Calculated properties

When tetragonal SnMgAg$_{2}$Se$_{4}$ (#121) is calculated with r2SCAN+SOC, the spin-orbit-induced spin splitting in the valence band is 0.00 meV, the valence-band spin-splitting coefficient α is 0.05 eV Å, the SOC-induced conduction-band spin splitting is 0.00 meV and the coefficient α of the linear-in-k spin splitting in the conduction band is 0.19 eV Å.

We ran r2SCAN+SOC on MgCd2Cl6 (C2/m) and found that its spin-orbit-induced spin splitting in the valence band is 0.00 meV, its valence-band spin-splitting coefficient α is 0.00 eV Å, its SOC-induced conduction-band spin splitting is 0.00 meV and its coefficient α of the linear-in-k spin splitting in the conduction band is 0.00 eV Å.

When orthorhombic ZrCu$_{2}$Rb$_{2}$Te$_{4}$ (#21) is calculated with r2SCAN+SOC, the spin-orbit-induced spin splitting in the valence band is 10 meV, the valence-band spin-splitting coefficient α is 0.17 eV Å, the SOC-induced conduction-band spin splitting is 0.00 meV and the coefficient α of the linear-in-k spin splitting in the conduction band is 0.16 eV Å.

We ran r2SCAN+SOC on Rb3AuH6 (I4/mmm) and found that its spin-orbit-induced spin splitting in the valence band is 0.00 meV, its valence-band spin-splitting coefficient α is 0.00 eV Å, its SOC-induced conduction-band spin splitting is 0.00 meV and its coefficient α of the linear-in-k spin splitting in the conduction band is 0.00 eV Å.

We ran r2SCAN+SOC on TlAuPSe2S (C2/m) and found that its spin-orbit-induced spin splitting in the valence band is 0.00 meV, its valence-band spin-splitting coefficient α is 0.00 eV Å, its SOC-induced conduction-band spin splitting is 0.00 meV and its coefficient α of the linear-in-k spin splitting in the conduction band is 0.00 eV Å.

We ran r2SCAN+SOC on orthorhombic K$_{2}$[B(OH)$_{3}$](C$_{2}$O$_{4}$) (#62) and found that its spin-orbit-induced spin splitting in the valence band is 0.00 meV, its valence-band spin-splitting coefficient α is 0.00 eV Å, its SOC-induced conduction-band spin splitting is 0.00 meV and its coefficient α of the linear-in-k spin splitting in the conduction band is 0.00 eV Å.

When Ru2Ge3 (P-4c2) is calculated with r2SCAN+SOC, the spin-orbit-induced spin splitting in the valence band is 0.00 meV and the SOC-induced conduction-band spin splitting is 0.00 meV.

When orthorhombic BaK$_{4}$H$_{6}$ (#63) is calculated with r2SCAN+SOC, the spin-orbit-induced spin splitting in the valence band is 0.00 meV, the valence-band spin-splitting coefficient α is 0.00 eV Å, the SOC-induced conduction-band spin splitting is 0.00 meV and the coefficient α of the linear-in-k spin splitting in the conduction band is 0.00 eV Å.

We ran r2SCAN+SOC on monoclinic C$_{7}$H$_{7}$ClN$_{4}$ (#14) and found that its spin-orbit-induced spin splitting in the valence band is 0.00 meV, its valence-band spin-splitting coefficient α is 0.00 eV Å, its SOC-induced conduction-band spin splitting is 0.00 meV and its coefficient α of the linear-in-k spin splitting in the conduction band is 0.00 eV Å.

When monoclinic Ti$_{6}$Ba$_{2}$O$_{11}$N$_{2}$ (#8) is calculated with r2SCAN+SOC, the spin-orbit-induced spin splitting in the valence band is 10 meV and the SOC-induced conduction-band spin splitting is 0.00 meV.

We ran r2SCAN+SOC on Sr4SnN4 (P-1) and found that its spin-orbit-induced spin splitting in the valence band is 0.00 meV, its valence-band spin-splitting coefficient α is 0.00 eV Å, its SOC-induced conduction-band spin splitting is 0.00 meV and its coefficient α of the linear-in-k spin splitting in the conduction band is 0.00 eV Å.

We ran r2SCAN+SOC on trigonal InRuKH$_{6}$ (#149) and found that its spin-orbit-induced spin splitting in the valence band is 190 meV and its SOC-induced conduction-band spin splitting is 13 meV.

When tetragonal BiLaBa$_{2}$O$_{6}$ (#87) is calculated with r2SCAN+SOC, the spin-orbit-induced spin splitting in the valence band is 0.00 meV, the valence-band spin-splitting coefficient α is 0.00 eV Å, the SOC-induced conduction-band spin splitting is 0.00 meV and the coefficient α of the linear-in-k spin splitting in the conduction band is 0.00 eV Å.

When orthorhombic LaSbTe (#62) is calculated with r2SCAN+SOC, the spin-orbit-induced spin splitting in the valence band is 0.00 meV, the valence-band spin-splitting coefficient α is 0.00 eV Å, the SOC-induced conduction-band spin splitting is 0.00 meV and the coefficient α of the linear-in-k spin splitting in the conduction band is 0.00 eV Å.

We ran r2SCAN+SOC on C11H9FN2O3 (P-1) and found that its spin-orbit-induced spin splitting in the valence band is 0.00 meV, its valence-band spin-splitting coefficient α is 0.00 eV Å, its SOC-induced conduction-band spin splitting is 0.00 meV and its coefficient α of the linear-in-k spin splitting in the conduction band is 0.00 eV Å.

When orthorhombic ordered Cs$_{2}$AgAs$_{0.5}$P$_{0.5}$ (#38) is calculated with r2SCAN+SOC, the spin-orbit-induced spin splitting in the valence band is 0.00 meV and the SOC-induced conduction-band spin splitting is 0.00 meV.

We ran r2SCAN+SOC on monoclinic BiK$_{2}$SbS$_{4}$ (#10) and found that its spin-orbit-induced spin splitting in the valence band is 0.00 meV, its valence-band spin-splitting coefficient α is 0.00 eV Å, its SOC-induced conduction-band spin splitting is 0.00 meV and its coefficient α of the linear-in-k spin splitting in the conduction band is 0.00 eV Å.

When monoclinic HfO$_{2}$ (hafnium dioxide) (#12) is calculated with r2SCAN+SOC, the spin-orbit-induced spin splitting in the valence band is 0.00 meV, the valence-band spin-splitting coefficient α is 0.00 eV Å, the SOC-induced conduction-band spin splitting is 0.00 meV and the coefficient α of the linear-in-k spin splitting in the conduction band is 0.00 eV Å.

We ran r2SCAN+SOC on orthorhombic MgCaSe$_{2}$ (#63) and found that its spin-orbit-induced spin splitting in the valence band is 0.00 meV, its valence-band spin-splitting coefficient α is 0.00 eV Å, its SOC-induced conduction-band spin splitting is 0.00 meV and its coefficient α of the linear-in-k spin splitting in the conduction band is 0.00 eV Å.

We ran r2SCAN+SOC on orthorhombic AlSr$_{3}$P$_{3}$ (#64) and found that its spin-orbit-induced spin splitting in the valence band is 0.00 meV, its valence-band spin-splitting coefficient α is 0.00 eV Å, its SOC-induced conduction-band spin splitting is 0.00 meV and its coefficient α of the linear-in-k spin splitting in the conduction band is 0.00 eV Å.

When tetragonal Sr$_{8}$P$_{5}$H (#82) is calculated with r2SCAN+SOC, the spin-orbit-induced spin splitting in the valence band is 0.00 meV and the SOC-induced conduction-band spin splitting is 0.00 meV.

When triclinic C$_{15}$H$_{15}$FN$_{2}$O$_{3}$ (#2) is calculated with r2SCAN+SOC, the spin-orbit-induced spin splitting in the valence band is 0.00 meV, the valence-band spin-splitting coefficient α is 0.00 eV Å, the SOC-induced conduction-band spin splitting is 0.00 meV and the coefficient α of the linear-in-k spin splitting in the conduction band is 0.00 eV Å.

We ran r2SCAN+SOC on monoclinic Ba$_{2}$LuB$_{2}$O$_{6}$Cl (#11) and found that its spin-orbit-induced spin splitting in the valence band is 0.00 meV, its valence-band spin-splitting coefficient α is 0.00 eV Å, its SOC-induced conduction-band spin splitting is 0.00 meV and its coefficient α of the linear-in-k spin splitting in the conduction band is 0.00 eV Å.

When orthorhombic ordered InSe$_{0.75}$S$_{0.25}$ (#31) is calculated with r2SCAN+SOC, the spin-orbit-induced spin splitting in the valence band is 2 meV and the SOC-induced conduction-band spin splitting is 0.00 meV.